Simulation summary

With r2SCAN+U, we obtain for Mn9O10 in P2 a maximum local magnetic moment of 4.01 μ_B, a saturation magnetic polarisation Js of 0.14 T and an E(lowest non-FM order) − E(FM) of -92 meV per magnetic atom.
With r²SCAN, we obtain for intermetallic La12Mn2Ag3Zn2 in Immm a maximum local magnetic moment of 3.41 μ_B, a saturation magnetic polarisation Js of 0.00 T, an absolute spin polarisation at the Fermi level of 0.0 % and an E(lowest non-FM order) − E(FM) of -57.2 meV per magnetic atom.
With r²SCAN, we obtain for the manganese cobalt gallium arsenide Mn2Co4GaAs in P4/mmm a maximum local magnetic moment of 3.20 μ_B, a saturation magnetic polarisation Js of 1.27 T, an absolute spin polarisation at the Fermi level of 75 % and an E(lowest non-FM order) − E(FM) of 91 meV per magnetic atom.
With r²SCAN, we obtain for the silver cadmium fluoride AgCdF4 in P2_1/c a maximum local magnetic moment of 0.56 μ_B, a saturation magnetic polarisation Js of 0.00 T and an E(lowest non-FM order) − E(FM) of -3 meV per magnetic atom.
With r²SCAN, we obtain for the radium barium rhenium oxide RaBaReO4 in I4mm a maximum local magnetic moment of 1.24 μ_B, a saturation magnetic polarisation Js of 0.00 T and an E(lowest non-FM order) − E(FM) of -500 meV per magnetic atom.
Calculations on K4CrAsP2 in I4/m with r2SCAN+rVV10 yield a maximum local magnetic moment of 2.63 μ_B, a saturation magnetic polarisation Js of 0.11 T, an absolute spin polarisation at the Fermi level of 100 % and an E(lowest non-FM order) − E(FM) of 26.2 meV per magnetic atom.
Calculations on MgCrV2O6 in R3 with r²SCAN (remark: the magnetic order is undecided) yield a maximum local magnetic moment of 2.35 μ_B and an E(lowest non-FM order) − E(FM) of -0.7 meV per magnetic atom.
Calculations on the cerium gadolinium aluminum oxide CeGdAl2O6 in Pmc2_1 with GGA-PBE yield a maximum local magnetic moment of 6.76 μ_B, a saturation magnetic polarisation Js of 0.64 T, an absolute spin polarisation at the Fermi level of 100 % and an E(lowest non-FM order) − E(FM) of -3 meV per magnetic atom.
Calculations on the lanthanum iron molybdenum oxide La3Fe2Mo2O12 in P1 with r²SCAN (remark: the magnetic order is undecided) yield a maximum local magnetic moment of 3.62 μ_B, a saturation magnetic polarisation Js of 0.34 T, an absolute spin polarisation at the Fermi level of 100 % and an E(lowest non-FM order) − E(FM) of 3 meV per magnetic atom.
Calculations on Fe2GeO5 in I4_1/amd with r²SCAN yield a maximum local magnetic moment of 3.92 μ_B, a saturation magnetic polarisation Js of 0.00 T and an E(lowest non-FM order) − E(FM) of -89 meV per magnetic atom.
With r²SCAN, we obtain for the cerium antimonide Ce2Sb in I4/mmm a maximum local magnetic moment of 1.27 μ_B, a saturation magnetic polarisation Js of 0.40 T and an absolute spin polarisation at the Fermi level of 37 %.
Calculations on elpasolite Cs2KCrF6 with r2SCAN+U (remark: the magnetic order is undecided) yield a maximum local magnetic moment of 2.42 μ_B, a saturation magnetic polarisation Js of 0.19 T and an E(lowest non-FM order) − E(FM) of 0.0 meV per magnetic atom.